DFT (PBEsol) gives FeOSe2Y (C2/m) an average distance between Fe and its 2 nearest neighbours of 2.149 Å.